Simulation summary

Sc6Ru4FeCo (P4/mmm, tetragonal) was studied in hybrid DFT (HSE06) (remark: another spin order may be lower), where its net moment per formula unit equals 3.24 μB. NaAsS2 (Pm) was studied in r2SCAN+rVV10, where its total magnetization equals 0.00 μB per formula unit. Within DFT (r2SCAN), Ba2PdO2F2 (I4/mmm, tetragonal) is found to have a total spin moment per formula unit of 0.16 μB. 1T-TiSeS (P3m1, trigonal) was studied in rev-vdW-DF2, where its total magnetization equals 0.00 μB per formula unit. Within r2SCAN+rVV10, NdTiTe3 (Cmcm, orthorhombic) (remark: 4f moments left out) is found to have a total magnetic moment of 0.00 μB per formula unit. Zr5BC4 (I4/m, tetragonal) was studied in DFT (r2SCAN), where its net moment equals 0.00 μB/formula unit. Within hybrid DFT (HSE06), Rb2LiMoF6 (Fm-3m, cubic) (remark: other calculations of this phase find no net moment) is found to have a total spin moment per formula unit of 3.0 μB. Na2MgGeS4 (I-4, tetragonal) was studied in rev-vdW-DF2, where its total magnetization per formula unit equals 0.00 μ_B. Ti3Mn2FeN (Fd-3m, cubic) was studied in DFT-PBEsol, where its magnetic moment equals 2.18 μB/formula unit. Within N12, Mn3FeNi12 (Im-3m) (remark: another spin order may be lower) is found to have a net magnetic moment of 18.55 μB/formula unit. Ti3NbO8 (Cmmm, orthorhombic) was studied in MGGAC (remark: another spin order may be lower), where its net magnetic moment equals 1.00 μB per formula unit. Within r2SCAN+U+rVV10, CoWCl5 (C2/m, monoclinic) is found to have a magnetic moment of 0.00 μB per formula unit. Within DFT (r2SCAN), anti-K2NiF4-type K4OBr2 is found to have a total magnetic moment of 0.00 μB/formula unit. Within DFT (r2SCAN), BeBCN3 (C222_1, orthorhombic) is found to have a net magnetic moment of 0.00 μB per formula unit. Ba2La3AsSe2S2 (I4/mmm) was studied in DFT-PBEsol, where its total magnetic moment equals 0.00 μB/formula unit. Within r2SCAN+rVV10, Tl4ICl3 (R3m) is found to have a magnetic moment per formula unit of 0.00 μB. TlPdTe (P2_13, cubic) was studied in DFT (r2SCAN), where its total spin moment per formula unit equals 0.00 μB. BaBiSnF7 (P2_12_12_1, orthorhombic) was studied in r2SCAN+rVV10, where its total spin moment equals 0.00 μB/formula unit. Within DFT (r2SCAN), TlGa3F12 (R-3m, rhombohedral) is found to have a magnetic moment of 0.00 μB/formula unit. Ba2BiRhO5 (Cmcm, orthorhombic) was studied in r2SCAN+rVV10, where its total spin moment equals 0.00 μB/formula unit. La8RuGe2 (C2/m, monoclinic) was studied in DFT (r2SCAN), where its total spin moment equals 0.00 μB per formula unit. Ca2Co3Ag (R-3m, rhombohedral) was studied in DFT (r2SCAN) (remark: another spin order may be lower), where its total magnetic moment equals 3.90 μB per formula unit. Within DFT (r2SCAN), Ta2Be2C3 (R-3m, rhombohedral) is found to have a total magnetization per formula unit of 0.00 μ_B. Within hybrid DFT (HSE06), C10H8Br2F2Sb2Ni (P-1) (remark: another spin order may be lower) is found to have a total spin moment per formula unit of 2.0 μB.